Calculated properties

- In₃TlNa₄O₈ (space group R3̄m): DFT-r2SCAN entropy of lattice vibrations at 50 K 22 J/(mol K), entropy of lattice vibrations at 100 K 90 J/(mol K), entropy of lattice vibrations at 200 K 240 J/(mol K), entropy of lattice vibrations at 298 K 365 J/(mol K), entropy of lattice vibrations at 600 K 618 J/(mol K), entropy of lattice vibrations at 1000 K 816 J/(mol K)
- Bi₅Ca₈Te (space group I4̄): r2SCAN+rVV10 convex hull distance ΔE_hull 0.0 meV/atom, E_coh per atom 3.53 eV atom⁻¹, density of states at the Fermi energy 0.44 per eV per atom, unrenormalised electronic heat capacity coefficient 14.6 mJ/(mol K²), volumetric mass density 5.66 g/cc, energy of formation including the spin-orbit interaction -1.175 eV atom⁻¹